Simulation summary

## tetragonal HfSiO4 (hafnium orthosilicate) in No. 141, N_O-Si_Hf associate
HSE06 hybrid DFT results
association energy (energy cost of separating the pair) for EF at midgap: 0.89 eV
association energy (energy cost of separating the pair) for EF at the CBM: -0.23 eV
association energy (energy cost of separating the pair) for neutral pair from neutral constituents: 0.78 eV

## Mn3Sn(PO4)6 in P1
r2SCAN+U results
electron density-of-states effective mass: 11 mₑ
electron effective density of states (Nc) at 300 K: 9e+20 per cm³
energy separation to the next conduction band of the same spin: 0.01 eV
valence-band hole effective mass: 29 mₑ
m*_DOS,h: 14 mₑ
effective DOS Nv (T = 300 K): 1.3e+21 per cm³